Ni3V (space group Pmmn, orthorhombic) / r²SCAN / shear elastic modulus: 90 GPa / elastic modulus: 240 GPa
ordered Ga0.375Al0.625P0.625As0.375 (space group Cm, monoclinic), Si replacing Al (Si(Al)) (site 2 of 5), dopant: Si, 20% / r²SCAN / calculated energy of the lowest unoccupied state relative to the highest occupied state: 0.000 eV
In3ZrF7 (space group P1) / r²SCAN and r²SCAN+rVV10 / ε_s: 32
ZnFeLa2O6 (space group R-3, rhombohedral) / r²SCAN+rVV10 / density of states N(E) averaged over approximately E_F ± 0.4 eV: 0.149 states/eV per atom / degree of spin polarisation around E_F: 95.20 % / maximum local spin moment: 3.432 μB
WOsIr2 (space group Pmmn) / r²SCAN / density: 21.82 g cm⁻³ / energy relative to competing phases: 30 meV/atom / cohesive energy E_c: 7.88 eV/atom / D(E_F): 0.50 per eV per atom
Ni5Nb (space group F-43m, cubic), under 4 GPa pressure / r²SCAN+rVV10 / volume per atom: 11 Å³ per atom
IrAgS2 (space group P2/c, monoclinic) / r²SCAN shifted to the HSE06 gap / refractive index n_b at 589 nm: 3.82 / refractive index n for 589 nm light polarised at 11° to the c axis: 3.94 / 589 nm refractive index along an indicatrix axis inclined at 20° to a: 4.16
In3Mg2Ag3S8 (space group R-3m, rhombohedral) / r²SCAN / volume per atom: 19 Å³ per atom
Np3TlCs4O12 (space group I4/mmm, tetragonal) / r²SCAN+U / mean Bader basin volume V_Bader of Cs: 30.1 Å³ / mean Bader basin volume V_Bader of Tl: 24.6 Å³ / mean Bader basin volume V_Bader of Np: 14.2 Å³ / mean Bader basin volume V_Bader of O: 14.5 Å³
Ti3Co5 (space group P4/mmm) / r²SCAN (remark: doubtful: two programs disagree under PBEsol) / magnetic moment per atom: 0.7 μB/atom
Rh4LaSr2Sb3 (space group P-4m2, tetragonal) / r²SCAN / enthalpy of formation: -0.8 eV/atom
SrThI6 (space group R-3) / GGA-PBEsol / enthalpy of formation: -1.6 eV/atom
P63/mmc Os(0001) on P6/mmm SrPd5(0001) / r²SCAN+rVV10 / work of separation: 4.43 J/m² / smallest cross-interface atomic separation: 2.71 angstrom / contact potential difference (CPD): 0.405 eV
ZnNiPtTi (space group I-4m2, tetragonal), ε_[100] = -1.5%, uniaxial / WC (remark: doubtful: the average over energy may be far from the value at the Fermi level itself, and can even change the other way) / density of states N(E) averaged over approximately E_F ± 0.2 eV: 0.630 states/eV per atom
C4H9NO4Te (space group Pc) / HSE06+BSE / binding energy of the lowest zero-momentum exciton: 2.080 eV
rock-salt KBr, neutral vacant Br site (Va(Br)), neutral charge state, unpaired electrons: 1 / RPA+ on r²SCAN's orbitals (remark: this method missed its lab check) / E_f (μ = 1/2 E(Br2), free molecule): 4.61 eV
Zn4Sn2SeS3Cl8 (space group P2/c), gap: HSE06, wavelength: 589, thickness: 500 / r²SCAN with independent particles and HSE06's gap, where absorption reaches 1 per μm (remark: by direct transitions alone, 0.40 eV above the indirect gap) / optical absorption edge taken at α = 1 μm⁻¹: 2.66 eV
Ir2HfSc (space group I4/mmm, tetragonal) / LDA (remark: doubtful: it includes the strain energy of another functional's geometry) / enthalpy of formation: -0.9 eV/atom
Ni6HfSc5 (space group Immm, orthorhombic) / r²SCAN / Hf-site V_zz: 1.30 ×10²¹ V/m² / EFG asymmetry (Hf): 0.19 / magnitude of the Hf quadrupole coupling constant: 106 MHz / Hf NQR frequency ν_NQR (highest line): 22.6 MHz
MgSc3N (space group Cm, monoclinic) / r²SCAN / stiffness coefficient c46: -9.9 GPa
ReO3-type ScF3, Zr replacing Sc (Zr(Sc)) / r²SCAN with HSE06 band edges / no. of unpaired e⁻ (charge +1): 0.00 / no. of unpaired e⁻ (charge 0): 1
zinc-blende GaAs, complex formed by C replacing As and Zn replacing Ga (C(As)–Zn(Ga)) / HSE06 (remark: shallow levels aren't counted) / only stable charge state: -2 e
MgCo2In5 (space group P42/m) / r²SCAN / Curie temperature: 99 K / T_MFA: 121 K / Curie-Weiss temperature θ_CW: 121 K / bandwidth of spin-wave excitations: 169 meV
BeSrAsH (space group P3m1, trigonal), (11-20) face, film 5.9 angstroms in thickness / GGA-PBEsol / surface energy per unit area: 0.9 J/m²
Cu(111)/ZrO2(100) (polar orthorhombic hafnia structure) / r²SCAN+rVV10 (remark: this method failed a lab check: a work of adhesion's change between two substrates) / work of separation: 0.980 J/m² / work of adhesion (limited to the metal's work of cohesion): 0.977 J/m² / angle of contact: 118 degrees [experiment: Cu on ZrO2: work of adhesion = 0.65 J/m² (liquid metal)]
CrMgSi2O6 (space group C2/c, monoclinic) / r²SCAN+U / ratio of bulk to shear moduli (K/G): 1.84 / longitudinal sound velocity v_L: 7.38 km/s / sound velocity v_T (shear mode): 4.15 km/s / average sound velocity: 4.61 km/s / Debye temp.: 620 K / lower limit of lattice thermal conductivity: 1.8 W/m-K
AgMnLa2As2O2 (space group P-4m2, tetragonal), T/K = 600 / r²SCAN / median phonon MFP for thermal transport: 4.0 nm / v_median of heat-carrying phonons: 2.3 km/s / median lifetime of heat-carrying phonons: 2.7 ps
CeTlLiBr6 (space group P-31c, trigonal) / r²SCAN+rVV10 / number of 6s electrons per thallium atom in filled states: 1.9 / occupied Tl 6s band center relative to the valence band maximum: -3.37 eV / number of 6p electrons per thallium atom in filled states: 0.8 / number of 5d electrons per cerium atom in filled states: 2.0 / number of 4f electrons per cerium atom in filled states: 1.0 / occupied Ce 4f band center relative to the valence band maximum: -1.30 eV
Ta4N5 (space group I4/m, tetragonal) / LAK / calculated E_gap: 0.0 eV
CsLi2I3 (space group P-4m2, tetragonal), under 4 GPa pressure / r²SCAN / lowest optical phonon frequency at Γ (imaginary shown as negative): 37.12 1/cm / relative permittivity ε_r (electronic contribution, averaged over directions): 3.450 / long-wavelength index of refraction (isotropic average): 1.857 / optical birefringence (extraordinary minus ordinary): 0.001
BaSbS2F (space group P-1, triclinic) / r²SCAN+rVV10 / number of 5p electrons per barium atom in filled states: 6.0 / occupied Ba 5p band center relative to the valence band maximum: -10.90 eV / number of 5s electrons per antimony atom in filled states: 1.8 / occupied Sb 5s band center relative to the valence band maximum: -7.99 eV / number of 5p electrons per antimony atom in filled states: 2.2 / occupied Sb 5p band center relative to the valence band maximum: -2.81 eV
TaHfTiGe6 (space group P2, monoclinic) / HSE06 / density of states N(E) averaged over approximately E_F ± 0.2 eV: 0.240 states/eV per atom